First-principles data

Ni$_8$GaAs$_2$ (space group C2/m) was studied in r²SCAN, where its Drude plasma energy ħΩ_p equals 3.56 eV, its √⟨v_F²⟩ equals 2.88 ×10⁵ m/s, its ρλ equals 12.1 ×10⁻¹⁶ Ω m², its ω$_p$,min equals 3.07 eV, its max. plasma freq. equals 3.96 eV and its ρλ along the most favorable axis equals 10.6 ×10⁻¹⁶ Ω m².
Within r²SCAN, HfNb$_3$B$_4$ (space group Pmm2) is found to have an electric field gradient V$_{zz}$ at Hf of -4.18 ×10²¹ V/m², a quadrupole asymmetry parameter for hafnium of 0.16, a magnitude of the Hf quadrupole coupling constant of 341 MHz and a maximum hafnium nuclear quadrupole resonance (NQR) frequency of 72.9 MHz.
Within HSE, CsN$_3$ (space group R$\bar{3}$m) is found to have a calculated bandgap of 4.9 eV.
Within r²SCAN, HfTi$_2$Bi (space group P4/mmm) is found to have a volume per atom of 20 Å³/atom.
Within r2SCAN+rVV10, BaCaSnSb2 (space group Cmc21) is found to have an average volume of barium atoms by Bader partitioning of 30.6 Å^3, an average volume of calcium atoms by Bader partitioning of 15.6 Å^3, an average volume of tin atoms by Bader partitioning of 32.2 Å^3 and an average volume of antimony atoms by Bader partitioning of 48.1 Å^3.
LaYNiPd (space group Amm2) was studied in r²SCAN, where its La 5d PDOS at E$_F$ (states/eV/La atom) equals 0.76, its La 4f PDOS at E$_F$ (states/eV/La atom) equals 0.083, its Y 4d PDOS at E$_F$ (states/eV/Y atom) equals 0.76, its Ni 3d PDOS at E$_F$ (states/eV/Ni atom) equals 0.31 and its Pd 4d PDOS at E$_F$ (states/eV/Pd atom) equals 0.087.
Ti2NiRu (space group P4/mmm) was studied in r²SCAN, where its lightness (L*) equals 76, its CIELAB a* equals 3, its color parameter b* equals 0.00 and its chroma in the CIE L*a*b* colour space equals 3.
B on C's site in Sc4C3 (space group I-43d) (in the growth that favours it most) was studied in r2SCAN with HSE06 band edges, where its formation energy ΔE$_f$ with the Fermi level at the center of the bandgap equals 1.05 eV.
Within r²SCAN, YNi$_2$P$_2$ (space group I4/mmm) is found to have a phonon energy at which the cumulative resistivity at 77 K reaches 50% of its total of 17 meV.
ScNb$_4$Te$_8$ (space group P6$_3$/mmc) was studied in r2SCAN+rVV10, where its average net Bader charge per Sc atom equals 1.62 e, its average net Bader charge per Nb atom equals 1.13 e and its average net Bader charge per Te atom equals -0.77 e.
Na$_7$AgPd$_4$Te$_8$ (space group Pmn2$_1$) was studied in r²SCAN, where its volume per atom equals 27 Å³/atom.
Rb$_4$As$_2$S$_5$ (space group Cm) was studied in r2SCAN+rVV10, where its energy separation between the two highest valence bands equals 0.13 eV.
RbGeTaSe$_5$ (space group P$\bar{1}$) was studied in r2SCAN+rVV10, where its energy above the hull (EAH) equals 0.0 meV/atom, its E$_{coh}$ per atom equals 4.17 eV per atom, its crystallographic density D$_x$ equals 5.46 g/cm³ and its formation enthalpy with spin-orbit coupling equals -0.830 eV per atom.
Within r²SCAN, Ca$_3$Au$_4$Ga$_4$ (space group Immm) is found to have a Drude plasma energy ħΩ_p of 5.03 eV, a √⟨v_F²⟩ of 6.98 ×10⁵ m/s, a ρλ of 14.4 ×10⁻¹⁶ Ω m², an ω$_p$,min of 3.66 eV, a max. plasma freq. of 5.84 eV and a ρλ along the most favorable axis of 11.0 ×10⁻¹⁶ Ω m².
Within Boltzmann equation in PET-MAD, on a structure that the potential relaxed and DFT didn't, Cu$_2$MgSnTe$_4$ (space group I$\bar{4}$) (temperature: 300) is found to have an isotropic average of the lattice thermal conductivity κ$_l$ at room temperature from MLP-based BTE calculations of 7.62 W/m-K, a phonon thermal conductivity in the direction of highest conductivity at room temperature from Boltzmann transport calculations with an ML potential of 7.76 W/m-K, a smallest principal value of the MLIP-based BTE lattice thermal conductivity tensor at room temperature of 7.35 W/m-K, a ratio of maximum to minimum directional lattice thermal conductivity at room temperature from the Boltzmann transport equation with a machine learning interatomic potential of 1.06, an average lattice thermal conductivity without isotope scattering at room temperature from the Boltzmann transport equation with a machine-learned interatomic potential of 7.78 W/m-K and an avg. phonon linewidth/frequency (300 K, BTE, ML potential) of 1.37 %.
CsBeCrSe3 (space group Cmcm) (at 300 K) was studied in r2SCAN+rVV10, where its frequency at which the normalised accumulated lattice thermal conductivity for 100 nm crystallites reaches 50% equals 78 cm-1 and its frequency at which the normalised accumulated lattice thermal conductivity for 100 nm crystallites reaches 90% equals 181 cm-1.
Ni4Pt5 (space group I4/mmm) was studied in r²SCAN, where its absolute value of the spin moment μ$_S$ at the Ni site (SOC included) equals 0.97 Bohr magnetons, its absolute value of the spin moment μ$_S$ at the Pt site (SOC included) equals 0.36 Bohr magnetons and its total spin magnetic moment with spin-orbit coupling equals 5.38 μB per formula unit.
Rb$_3$YAc$_2$S$_6$ (space group C2/m) was studied in r2SCAN+rVV10, where its 3p-projected electron count per S site in the occupied bands equals 4.9 and its mean energy of the filled sulfur 3p states measured from the valence band edge equals -0.95 eV.
Within LDA, Sr$_2$TeBr$_2$ (space group R$\bar{3}$m) (+2.25% axial strain in the [0001] direction) is found to have a strain energy per atom of 0.749 meV/atom and a uniaxial stress (tension positive) of 0.344 GPa.
Within r2SCAN+rVV10, K$_2$ThPuTe$_4$ (space group P2/m) is found to have a maximum integrated spin magnetization within an atomic sphere of 5.33 Bohr magnetons.
A Ta-for-Zr substitution (TaZr) in amorphous ZrSiO$_4$ (arithmetic mean over sites) was studied in HSE (remark: this method failed its lab check; a learned potential made the glass), where its U_eff = E(q+1) + E(q−1) − 2E(q) at q = 0 equals 0.54 eV.
Within r²SCAN, Na$_{14}$LiBa$_{14}$N$_6$ (space group Fm$\bar{3}$m) is found to have an average net Bader charge per Na atom of -0.33 e, an average net Bader charge per Li atom of 0.88 e, an average net Bader charge per Ba atom of 1.06 e and an average net Bader charge per N atom of -1.85 e.
Within r²SCAN, La6AgIn2 (space group P-62m) is found to have a slope of ln(magnetic moment) vs. ln(volume) of 2.53 and an inverse volume compressibility of 34.7 GPa.
K$_2$CaCdBi$_2$ (space group Ibam) was studied in r2SCAN+rVV10 shifted to the HSE06 gap, where its long-wavelength limit of the optical refractive index n$_∞$ equals 3.07, its electronic contribution to the dielectric constant equals 9.44, its n(589 nm) equals 4.00, its zero-frequency electronic birefringence Δn(0) equals 0.260, its double refraction for 589 nm light equals 0.473 and its direct optical absorption onset E$_{onset}$ at 1 μm⁻¹ equals 1.09 eV.